Computed values

Within r2SCAN+U and HSE06, Ca4Al3CrSiBO14 (P1) (remark: signs depend on the cell's orientation) is found to have a piezoelectric strain coefficient (d21) of 0.9 pC/N, a piezoelectric strain coefficient (d22) of -0.3 pC/N, a piezoelectric strain coefficient (d23) of 1.1 pC/N, a piezoelectric strain coefficient (d24) of 3.5 pC/N, a piezoelectric strain coefficient (d25) of 10.2 pC/N and a piezoelectric strain coefficient (d26) of -4.6 pC/N.

Within DFT (r2SCAN), monoclinic CuAsO2 (C2) (remark: signs depend on the cell's orientation) is found to have a piezoelectric strain coefficient (d34) of -1.1 pC/N and a piezoelectric strain coefficient (d36) of -1.2 pC/N.

Within DFT (r2SCAN), triclinic La2Mo2O9 (lanthanum dimolybdate) (P1) (remark: signs depend on the cell's orientation) is found to have a piezoelectric strain coefficient (d11) of -4.2 pC/N, a piezoelectric strain coefficient (d12) of -2.4 pC/N, a piezoelectric strain coefficient (d13) of 0.5 pC/N, a piezoelectric strain coefficient (d14) of -3.4 pC/N, a piezoelectric strain coefficient (d15) of -14.1 pC/N and a piezoelectric strain coefficient (d16) of -7.0 pC/N.

orthorhombic CdBeSe2 (Pmc21) was studied in DFT (r2SCAN) (remark: signs depend on the cell's orientation), where its piezoelectric strain coefficient (d15) equals -3.4 pC/N, its piezoelectric strain coefficient (d24) equals -3.3 pC/N, its piezoelectric strain coefficient (d31) equals -0.6 pC/N, its piezoelectric strain coefficient (d32) equals -1.6 pC/N and its piezoelectric strain coefficient (d33) equals 1.5 pC/N.

monoclinic SrLaMgRuO6 (Pc) was studied in r2SCAN and HSE06 (remark: signs depend on the cell's orientation), where its piezoelectric strain coefficient (d31) equals -1.1 pC/N, its piezoelectric strain coefficient (d32) equals 1.3 pC/N, its piezoelectric strain coefficient (d33) equals 0.2 pC/N and its piezoelectric strain coefficient (d35) equals -1.3 pC/N.

Within DFT (r2SCAN), orthorhombic SrB4S7 (Pmn21) (remark: signs depend on the cell's orientation) is found to have a piezoelectric strain coefficient (d15) of 0.8 pC/N, a piezoelectric strain coefficient (d24) of 0.5 pC/N, a piezoelectric strain coefficient (d31) of -0.3 pC/N, a piezoelectric strain coefficient (d32) of -0.2 pC/N and a piezoelectric strain coefficient (d33) of 1.2 pC/N.

monoclinic Ag2Al2Te3S (C2) was studied in r2SCAN+rVV10 and r2SCAN (remark: signs depend on the cell's orientation), where its piezoelectric strain coefficient (d14) equals -2.9 pC/N, its piezoelectric strain coefficient (d16) equals -3.9 pC/N, its piezoelectric strain coefficient (d21) equals -3.6 pC/N, its piezoelectric strain coefficient (d22) equals -1.5 pC/N, its piezoelectric strain coefficient (d23) equals 6.7 pC/N and its piezoelectric strain coefficient (d25) equals 2.4 pC/N.

triclinic CaSc2MoO6 (P1) was studied in r2SCAN+U and HSE06 (remark: signs depend on the cell's orientation), where its piezoelectric strain coefficient (d21) equals -0.7 pC/N, its piezoelectric strain coefficient (d22) equals -0.5 pC/N, its piezoelectric strain coefficient (d23) equals -0.1 pC/N, its piezoelectric strain coefficient (d24) equals -5.1 pC/N, its piezoelectric strain coefficient (d25) equals -1.8 pC/N and its piezoelectric strain coefficient (d26) equals -6.0 pC/N.

Within DFT (r2SCAN), orthorhombic InTaO4 (indium orthotantalate) (Pnc2) (remark: signs depend on the cell's orientation) is found to have a piezoelectric strain coefficient (d15) of 7.6 pC/N, a piezoelectric strain coefficient (d24) of 27.1 pC/N, a piezoelectric strain coefficient (d31) of -2.0 pC/N, a piezoelectric strain coefficient (d32) of -0.7 pC/N and a piezoelectric strain coefficient (d33) of 6.4 pC/N.

monoclinic NiMnP2O7 (C2) was studied in r2SCAN+U and HSE06 (remark: signs depend on the cell's orientation), where its piezoelectric strain coefficient (d14) equals 5.6 pC/N, its piezoelectric strain coefficient (d16) equals 28.7 pC/N, its piezoelectric strain coefficient (d21) equals -0.6 pC/N, its piezoelectric strain coefficient (d22) equals 0.0 pC/N, its piezoelectric strain coefficient (d23) equals -0.5 pC/N and its piezoelectric strain coefficient (d25) equals 1.5 pC/N.

Ag2SiTe3 (Cmc21) was studied in r2SCAN+rVV10 and r2SCAN (remark: signs depend on the cell's orientation), where its piezoelectric strain coefficient (d15) equals -4.4 pC/N, its piezoelectric strain coefficient (d24) equals -4.4 pC/N, its piezoelectric strain coefficient (d31) equals 2.5 pC/N, its piezoelectric strain coefficient (d32) equals -2.9 pC/N and its piezoelectric strain coefficient (d33) equals -1.3 pC/N.

Within r2SCAN+rVV10 and r2SCAN, Ba2MgSb2 (Cmc21) (remark: signs depend on the cell's orientation) is found to have a piezoelectric strain coefficient (d15) of -1.4 pC/N, a piezoelectric strain coefficient (d24) of -17.3 pC/N, a piezoelectric strain coefficient (d31) of -1.8 pC/N, a piezoelectric strain coefficient (d32) of -14.7 pC/N and a piezoelectric strain coefficient (d33) of 20.1 pC/N.